Computed values

Crystal; Space group; Functional; Remark; Result
CuAlCr₄S₈; No. 216; CHGNet 0.3.0 (machine-learned potential); -; "conventional cell volume 985.9 Å³; number of formula units Z 4"
antimony telluride; No. 62; PBE+D3(BJ); -; volume of the unit cell (20 atoms) 628.7 Å³
Ni₃AgSn₂Bi; No. 8; DFT (r2SCAN); -; "unit cell volume (Z = 2) 250.6 Å³; volume per atom 17.90 Å³"
BaMn₂Ge₂; No. 139; DFT (PBE); -; "unit cell volume 215.7 Å³; number of atoms in the cell 10; volume per atom 21.57 Å³"
Cu₂TlGaS₄; No. 82; DFT (LDA); -; unit cell volume (16 atoms) 311.2 Å³
TlCu₂S₂; No. 139; HSEsol; -; "conventional cell volume (Z = 2) 183.2 Å³; volume per atom 18.32 Å³"
Si2OS3; P-31m; HSE06+D3; -; "unit cell volume 243.2 Å³; number of formula units Z 2"
Cs2K3LiO2Te; P-4m2; MACE-MPA-0 (machine-learned potential); -; volume of the unit cell (Z = 1) 303.7 Å³
potassium dimolybdate; No. 2; hybrid DFT (HSE06); -; cell volume V (Z = 2) 363.7 Å³
Cd2SnS4; I-42m; DFT (r2SCAN); -; unit cell volume (14 atoms) 374.9 Å³
InB₄N₅; No. 8; DFT (PBEsol); doubtful: it relaxed to a cell whose proportions differ from the given one's by over 8%; "unit cell volume 146.2 Å³; number of atoms in the cell 20"
Hf₃Ir₃Co₃Al₂In; No. 44; HISS; -; "unit cell volume 370.2 Å³; number of formula units Z 2; volume per atom 15.43 Å³"